{"compound": "NaCl-type MgSe", "system": "+3% biaxial strain in the (110) plane", "method": "r2SCAN meta-GGA", "strain energy per atom [meV/atom]": 15.77, "⟨σ_∥⟩ (tension positive) [GPa]": 3.996}
{"compound": "Sn₄InSe₅", "space_group": "Immm", "method": "r2SCAN+rVV10", "real permittivity ε′ at 633 nm": 15, "imaginary part of the dielectric function at 633 nm": 29}
{"compound": "Ru₂MoV₃", "space_group": "Cmmm", "method": "r2SCAN meta-GGA", "elastic constant C11 [GPa]": 413, "elastic constant C12 [GPa]": 213, "elastic constant C13 [GPa]": 161, "elastic constant C22 [GPa]": 414, "elastic constant C23 [GPa]": 159, "elastic constant C33 [GPa]": 466}
{"compound": "SnAg₂Te₂Se", "space_group": "Cmc2₁", "system": "N-on-Te substitution, in the growth that favours it most", "method": "r2SCAN+rVV10 with HSE06 band edges", "E_form at the VBM (q = 0) [eV]": 3.81, "E_form at the VBM (q = -1) [eV]": 3.90}
{"compound": "ordered Hf₀.₅Ti₀.₅Cr₂", "space_group": "F4̄3m", "method": "DFT (PBEsol)", "DOS within ~0.4 eV of E_F [states/eV per atom]": 0.693}
{"compound": "Zn₆SSe₂Te₃", "space_group": "P3m1", "system": "neutral interstitial Zn, 36-atom cell, from the pure elements", "method": "MACE-MPA-0 (machine-learned potential)", "formation energy [eV]": 1.66}
{"compound": "H3BOF4", "space_group": "P-1", "system": "at 6 GPa", "method": "HSE06+D3(BJ)", "lowest zone-center optical phonon frequency (negative if imaginary) [cm⁻¹]": 102.9}
{"compound": "Sc2Mo", "space_group": "C2/m", "method": "r2SCAN meta-GGA", "Sc 3d electron count per atom (filled states)": 1.8, "barycentre of the filled part of the Sc 3d band referenced to the Fermi energy [eV]": -1.20, "Mo 4d electron count per atom (filled states)": 5.5, "barycentre of the filled part of the Mo 4d band referenced to the Fermi energy [eV]": -1.99}
{"compound": "CdPt₅", "space_group": "Cmmm", "method": "WC", "DOS within ~0.2 eV of E_F [states/eV per atom]": 0.959}
{"compound": "Al₁₀Mg₂La", "space_group": "Fmmm", "method": "r2SCAN meta-GGA", "CIE 1976 lightness": 92, "CIELAB a*": 0.00, "CIELAB yellow-blue coordinate b*": 1, "CIELAB chroma C*": 1}
{"compound": "AlGaCdSiAs₄", "space_group": "P222₁", "system": "(101) facet", "method": "r2SCAN meta-GGA", "surface formation energy [J m-2]": 0.66}
{"compound": "Cu2GeO3", "space_group": "Cmc21", "system": "temperature: 300", "method": "Boltzmann equation in r2SCAN", "remark": "relaxed again to an a axis 19% shorter than its try's", "isotropic average of the lattice thermal conductivity tensor at 300 K (Boltzmann transport, r2SCAN meta-GGA) [W/(m K)]": 2.69, "lattice thermal conductivity along the least conductive direction at 300 K (r2SCAN) [W/(m K)]": 1.19, "lattice thermal conductivity anisotropy κ_max/κ_min at 300 K (r2SCAN)": 3.5, "r2SCAN average phonon linewidth-to-frequency ratio at 300 K [%]": 3.1, "wave-like tunneling fraction of the lattice thermal conductivity at 300 K from the Boltzmann transport equation with r2SCAN [%]": 11.16}
{"compound": "ordered PbSe₀.₈Te₀.₂", "space_group": "R3̄m", "system": "+1% biaxial strain in the (0001) plane", "method": "GFN1-xTB (tight binding)", "atomic volume [A^3/atom]": 26.9}
{"compound": "TcRbCl₆", "space_group": "R3̄m", "method": "r2SCAN+rVV10", "electronic density of states at the Fermi level N(E_F) [per eV per atom]": 0.32}
{"compound": "CaZrO₃ (001)/Ta (110) interface", "method": "r2SCAN+rVV10", "remark": "an idealized interface; this method failed its lab check", "reciprocal of the relaxed-ion interface capacitance per unit area [m²/F]": -0.6, "relaxed-ion EOT penalty [Å]": -0.2}
{"compound": "V₂La₃O₇", "space_group": "I4/mmm", "method": "r2SCAN meta-GGA", "remark": "not the ground state", "atomic volume [A^3/atom]": 13.0}